Computed values

Q: What does r2SCAN meta-GGA give for Ca2V2O7 (calcium vanadium oxide) (space group C2/m)?
A: The unit-cell volume (22 atoms) is 323.5 Å³.

Task: estimate the revTPSS result for zinc-blende GaSb (space group F-43m).
Answer: cell volume V (Z = 4) 229.7 Å³

Q: What does PET-OMat-S (machine-learned potential) give for Ga2AlAs3 (gallium aluminum arsenide) (space group R3)?
A: The cell volume (hexagonal axes, 36 atoms) is 853.7 Å³.

Task: estimate the DFT (PBEsol) result for Sr5Bi2O2 (space group P4/mmm).
Answer: unit cell volume 253.0 Å³ and number of atoms in the cell 9

Q: What does r2SCAN meta-GGA give for Th4TiN5 (thorium titanium nitride) (space group Immm)?
A: The unit cell volume (20 atoms) is 320.8 Å³.

Q: What does r2SCAN meta-GGA give for ZrV2N (zirconium vanadium nitride) (space group P4/nmm)?
A: The cell volume (8 atoms) is 104.2 Å³.

Q: What does r2SCAN+rVV10 give for C13H8BrClFNO (space group P-1)?
A: The volume of the unit cell is 586.6 Å³ and the number of formula units Z is 2.

Q: What does DFT (PBE) give for matlockite-type BaFCl?
A: The volume of the conventional unit cell is 143.9 Å³, the number of formula units Z is 2 and the volume per atom is 23.98 Å³.